DFT results

Formula, Space group, Method, Remark, Result, experiment
a-As17Sb13Se55.3Te14.7, -, a learned potential, the network and its density may be an artifact of the potential, ρ_mass 4.822 g/cm³; atomic density 31.912 atoms/nm³, -
amorphous As50Sn15Sb5Se30, -, r2SCAN+rVV10, a learned potential made the glass, dens. 5.18 g/cm³, -
Mo3TiN4, Amm2, r2SCAN, -, mass per unit volume 8.21 g/cm³; cohesive energy 5.94 eV/atom; electronic density of states at the Fermi level N(E_F) 0.393 per eV per atom, -
AlNiZr2, Pmm2, r2SCAN, -, mass per unit volume 6.170 g/cm³; average nearest-neighbor distance 2.702 Å; lattice parameter a 3.302 Å; unit-cell edge length b 4.541 Å; lattice constant c 4.813 Å; mean first-shell distance ⟨R⟩ for the Zr site 2.979 Å, -
BiLaOSe2, R-3m, r2SCAN+rVV10, -, mass per unit volume 6.96 g/cm³; energy relative to competing phases 19 meV per atom; cohesive energy 4.91 eV/atom, -
Cu2AgPt, Pmm2, r2SCAN, -, mass per unit volume 12.74 g/cm³; average nearest-neighbor distance 2.591 Å; lattice parameter a 2.723 Å; unit-cell edge length b 8.749 Å; lattice constant c 4.705 Å; mean bond length between the Pt site and its 12 nearest neighbours 2.750 Å, -
Y4TlNa3Se2S6, R-3m, r2SCAN, -, mass per unit volume 4.13 g/cm³; cohesive energy 4.77 eV/atom, -
MnFeGeO4, Pnma, r2SCAN+U+rVV10, -, mass per unit volume 5.00 g/cm³, -
barium sulfate, I-4, r2SCAN, -, mass per unit volume 4.49 g/cm³; energy relative to competing phases 84 meV per atom; cohesive energy 5.07 eV/atom, "BaSO4 (Pnma): cohesive energy 2929 kJ/mol, or 5.06 eV per atom (298 K, standard enthalpy of atomisation); BaSO4 (orthorhombic, Pnma): density 4.5 g/cm³ (298 K)"
ScLa2Ge2, P4/mbm, r2SCAN, -, mass per unit volume 5.92 g/cm³, -
Ga4YN5, Pmn2_1, r2SCAN, -, mass per unit volume 5.96 g/cm³; energy relative to competing phases 83 meV per atom; cohesive energy 4.77 eV/atom, -
a-Zr0.5Ta0.19Ti0.17Al0.14O2.025, -, r2SCAN+rVV10, a learned potential made the glass, dens. 5.57 g/cm³, -
magnesium tungsten oxide, P2_1/c, HSE06, -, mass per unit volume 2.808 g/cm³; average nearest-neighbor distance 1.793 Å; lattice parameter a 6.059 Å; unit-cell edge length b 10.32 Å; lattice constant c 11.94 Å; angle β between the conventional lattice vectors a and c 120.4 °, MgWO4 (P2/c): density 6.89 g/cm³
Ca2Hf7O16, R-3, r2SCAN, -, mass per unit volume 8.64 g/cm³; energy relative to competing phases 3 meV per atom; cohesive energy 7.51 eV/atom, density 8.346 g/cm³ (powder)
MgGa2TiO6, P2/c, r2SCAN+rVV10, -, mass per unit volume 4.94 g/cm³; energy relative to competing phases 15 meV per atom; cohesive energy 5.70 eV/atom, -
a-La0.43Si0.43Y0.14O1.715, -, a learned potential, -, ρ_mass 4.693 g/cm³; atomic density 68.695 atoms/nm³; average cation coordination number 5.822, -